Simulation summary

PBEsol gives Hf4C2AsS (space group P-6m2, hexagonal) (uniaxial [0001] strain of +1%) a volume of 15.0 Å³ per atom. r2SCAN+rVV10 gives K2ErTmTe4 (space group P2/m) a volume of 34.1 Å³ per atom. PBEsol gives Cu6Ga2N (space group Fm-3m, cubic) a volume of 11.9 Å³ per atom. MS1 gives Mg6TiO8 (space group Fm-3m) a volume of 10.1 Å³ per atom.